{"formula": "Bi1 Cu6 In1", "sg": "Pmm2", "xc": "PET-OMat-S (machine-learned potential)", "cell volume V (Z = 1) [Å³]": 122.4}
{"formula": "Cs2 Pd1 Se2", "sg": "Immm", "xc": "r²SCAN", "volume of the conventional unit cell (10 atoms) [Å³]": 326.8}
{"formula": "Br4 Pb6 Se1 Te3", "sg": "P1", "xc": "PET-MAD-S 1.6 (machine-learned potential)", "unit-cell volume [Å³]": 531.2, "number of atoms in the cell": 14}
{"formula": "Mo1 Si2 Zr2", "sg": "P4/mbm", "xc": "GGA-PBEsol", "unit-cell volume [Å³]": 167.6, "number of formula units Z": 2}
{"formula": "K2NiO2", "sg": "Immm", "xc": "r²SCAN+rVV10", "unit-cell volume [Å³]": 143.5, "number of formula units Z": 2}
{"formula": "Al1 As2 Ga1", "sg": "Cm", "xc": "GFN1-xTB (tight binding)", "unit-cell volume [Å³]": 182.4, "number of atoms in the cell": 8}
{"formula": "Hg4 Se5 Zn1", "sg": "R3m", "xc": "r²SCAN", "cell volume (hexagonal axes, 30 atoms) [Å³]": 844.0, "volume per atom [Å³]": 28.13}
{"formula": "Al2 As4 Ga5 In3 P6", "sg": "C2", "xc": "GGA-PBEsol", "remark": "doubtful: it relaxed to a cell whose proportions differ from the given one's by over 8%", "unit cell volume [Å³]": 908.5, "number of formula units Z": 2, "volume per atom [Å³]": 22.71}
{"formula": "O2 Si1", "sg": "P2₁3", "xc": "BKS (force field)", "unit cell volume (Z = 8) [Å³]": 337.2, "volume per atom [Å³]": 14.05}
{"formula": "C1 Cd1 Ti2", "sg": "R3̄m", "xc": "PET-OMat-S (machine-learned potential)", "unit-cell volume (hexagonal axes, 12 atoms) [Å³]": 182.0}
{"formula": "Al1 Ga7 Te8", "sg": "P3m1", "xc": "HSE06+D3(BJ)", "volume of the conventional unit cell [Å³]": 461.5, "number of formula units Z": 1, "volume per atom [Å³]": 28.84}
{"formula": "Cu1 Ir4 Ni3", "sg": "Fmm2", "xc": "PET-OMat-S (machine-learned potential)", "unit-cell volume (32 atoms) [Å³]": 415.8}
{"formula": "PbHg2Se2Te", "sg": "Immm", "xc": "GGA-PBEsol", "unit cell volume [Å³]": 315.4, "number of formula units Z": 2, "volume per atom [Å³]": 26.28}
{"formula": "Fe1 O3 Sb1", "sg": "P2/c", "xc": "r²SCAN", "unit-cell volume [Å³]": 155.4, "number of formula units Z": 2}
{"formula": "Cl2 Fe1 Mn1 Y2", "sg": "P3m1", "xc": "r²SCAN+rVV10", "cell volume V (Z = 1) [Å³]": 134.2, "volume per atom [Å³]": 22.36}
{"formula": "Nb3 Si1", "sg": "Cmcm", "xc": "r²SCAN", "cell volume V [Å³]": 274.2, "number of formula units Z": 4, "volume per atom [Å³]": 17.14}
{"formula": "In5 O4 Sc1", "sg": "P3̄m1", "xc": "r²SCAN", "cell volume V [Å³]": 178.2, "number of formula units Z": 1}
{"formula": "Al2 Ba3 P4", "sg": "C2/c", "xc": "r²SCAN", "cell volume [Å³]": 1007, "number of atoms in the cell": 36}
{"formula": "Br4 Cd1 Nb1", "sg": "C2/m", "xc": "vdW-DF-cx", "unit cell volume (Z = 2) [Å³]": 328.0, "volume per atom [Å³]": 27.34}
{"formula": "CsRbK4Te2H2", "sg": "I4/mmm", "xc": "PET-MAD-S 1.6 (machine-learned potential)", "unit-cell volume [Å³]": 658.2, "number of atoms in the cell": 20}
{"formula": "Ga1 Ir1 Sc1", "sg": "P6̄2m", "xc": "r²SCAN", "volume of the unit cell [Å³]": 152.6, "number of atoms in the cell": 9, "volume per atom [Å³]": 16.96}
{"formula": "Cu1 O1", "sg": "Cmce", "xc": "rev-vdW-DF2", "cell volume [Å³]": 164.3, "number of formula units Z": 8}
{"formula": "Cd7 S5 Se1 Te1", "sg": "R3m", "xc": "GGA-PBEsol", "cell volume (hexagonal axes, 42 atoms) [Å³]": 1116, "volume per atom [Å³]": 26.57}
{"formula": "As1 Na1 Zn1", "sg": "P4/nmm", "xc": "HSE", "volume of the conventional unit cell [Å³]": 123.1, "number of atoms in the cell": 6, "volume per atom [Å³]": 20.51}